Sc3FeGa3Ge2 (space group P-62m) (-2% biaxial strain in the (10-10) plane) was studied in PBEsol+DMFT, where its electronic specific-heat coefficient γ equals 8.550 mJ/(mol K²).